We ran HSE06 on Sn4MgZnO6 (No. 6) and found that its average distance between Zn and its 3 nearest neighbours is 1.907 angstrom and its average distance between Mg and its 3 nearest neighbours is 1.909 angstrom.